First-principles data

Task: estimate the Meep, on r2SCAN+rVV10 with the gap of HSE06 result for SbOCl in P4/nmm, tetragonal.
Answer: extinction ratio of the wire grid at 193 nm 30.2 dB and 193 nm transmittance as a wire-grid polarizer 27 %

Task: estimate the Meep, on r2SCAN with the gap of HSE06 result for LiBa4Ge2ON5 in P-1, triclinic.
Answer: extinction ratio of the wire grid at 193 nm 53.3 dB and 193 nm transmittance as a wire-grid polarizer 28 %

Q: What does an index that was given by hand give for CrFe11Si4 in R-3m, rhombohedral (gap: HSE06, wavelength: 193, period: 100, width: 30, height: 150) (remark: with an index that was given by hand)?
A: The extinction ratio of the wire grid at 193 nm is 21.1 dB, the 193 nm transmittance as a wire-grid polarizer is 30 %, the 193 nm refractive index (RI) of the film is 1.71 and the optical constant k of the film at 193 nm is 2.13.

Q: What does Meep, on r2SCAN with the gap of HSE06 give for pyrite-type SiN2?
A: The extinction ratio of the wire grid at 193 nm is 0.0 dB and the 193 nm transmittance as a wire-grid polarizer is 95 %.